Computed values

ordered Mg0.5Zn0.5S (Pmc21) / PET-MAD-S 1.6 (machine-learned potential) / unit-cell volume (8 atoms) 169.1 Å³
HfZrS3Se (P3m1) / rev-vdW-DF2 / unit cell volume 137.2 Å³ / number of atoms in the cell 6
SrBe2P2 (P-3m1) / DFT-r2SCAN / unit-cell volume (5 atoms) 87.30 Å³ / volume per atom 17.46 Å³
TiNbO4 (Cmmm) / PET-OMat-S (machine-learned potential) / conventional cell volume (Z = 2) 138.0 Å³
rock salt PaAs / r2SCAN+rVV10 / cell volume (Z = 4) 191.3 Å³
Lu2GaP3 (P-6m2) / PET-OMat-S (machine-learned potential) / unit-cell volume 122.0 Å³ / number of formula units Z 1
CsRbPb2STe2 (Cm) / DFT-PBEsol / unit cell volume 581.5 Å³ / number of formula units Z 2
TmPt2 (Fd-3m) / r2SCANh / unit cell volume 432.7 Å³ / number of atoms in the cell 24
double perovskite NiMnSc2O6 / r2SCAN+U / unit cell volume (Z = 2) 197.2 Å³
Bi4CuCoO8 (P-4) / r2SCAN+U / unit cell volume 435.7 Å³ / number of formula units Z 2
BaTi(BO3)2 (R-3c) / r2SCAN+rVV10 / conventional cell volume (hexagonal axes, 60 atoms) 711.6 Å³ / volume per atom 11.86 Å³
NbV2Ir5 (Amm2) / DFT-r2SCAN / cell volume (16 atoms) 228.5 Å³ / volume per atom 14.28 Å³
BaCa3I8 (R-3m) / r2SCAN+rVV10 / conventional cell volume (hexagonal axes) 1559 Å³ / number of formula units Z 3
Ga4SbP3 (P63mc) / GFN1-xTB (tight binding) / volume of the unit cell 381.8 Å³ / number of formula units Z 2
BaCaTi2O6 (Imm2) / SevenNet-l3i5+D3(BJ) (machine-learned potential) / cell volume V 243.9 Å³ / number of formula units Z 2 / volume per atom 12.20 Å³
TiVSi4 (C2/m) / DFT-r2SCAN / cell volume V (24 atoms) 323.7 Å³
IrAg3 (Pm-3m) / r2SCAN-L / unit cell volume 66.94 Å³ / number of atoms in the cell 4 / volume per atom 16.74 Å³
SrCaSi2N4 (Pc) / DFT-r2SCAN / unit-cell volume 201.9 Å³ / number of atoms in the cell 16
WMo2Re (P4/mmm) / DFT-PBEsol / volume of the unit cell 61.07 Å³ / number of formula units Z 1
Ti6BAs2 (P-62m) / DFT-r2SCAN / cell volume (9 atoms) 133.0 Å³
ordered InGa0.5Al0.5Se3 (P-6m2) / DFT-PBEsol / unit cell volume (10 atoms) 242.9 Å³
B3N2As (C222) / revTPSS / unit cell volume (Z = 4) 198.6 Å³
Sc3Ru2Ni (P4/mmm) / vdW-DF2 / cell volume V (Z = 1) 103.6 Å³
Ca2PtGaN (P4/mmm) / vdW-DF3-opt1 / volume of the unit cell 93.51 Å³ / number of atoms in the cell 5 / volume per atom 18.70 Å³